Calculated properties

[r2SCAN meta-GGA] ordered PbS₀.₂₅Se₀.₅Te₀.₂₅ in #160: unit cell volume (hexagonal axes, 24 atoms) = 720.0 Å³